{"compound": "AlB2-type WB2", "space_group": "P6/mmm", "method": "r²SCAN", "cell volume V [Å³]": 26.18, "number of formula units Z": 1}
{"compound": "GeCSi10", "space_group": "Cm", "method": "PET-OMat-S (machine-learned potential)", "volume of the unit cell [Å³]": 449.1, "number of formula units Z": 2}
{"compound": "NaAlGe", "space_group": "P4/nmm", "method": "PET-OMat-S (machine-learned potential)", "cell volume [Å³]": 130.6, "number of formula units Z": 2, "volume per atom [Å³]": 21.76}
{"compound": "Rb5HBr3F", "space_group": "Cm", "method": "r2SCAN+SOC", "unit cell volume (Z = 2) [Å³]": 696.0, "volume per atom [Å³]": 34.80}
{"compound": "ordered GaTe0.75S0.25", "space_group": "Cm", "method": "DFT-LDA", "cell volume V (16 atoms) [Å³]": 426.2}
{"compound": "WO2", "space_group": "Pbcn", "method": "r2SCAN+U", "unit cell volume (Z = 8) [Å³]": 280.3}
{"compound": "LuPdAl", "space_group": "P-62m", "method": "r²SCAN", "unit cell volume [Å³]": 170.0, "number of formula units Z": 3, "volume per atom [Å³]": 18.89}
{"compound": "AgLaO2", "space_group": "R-3m", "method": "BLYP", "volume of the unit cell (hexagonal axes) [Å³]": 248.3, "number of formula units Z": 3}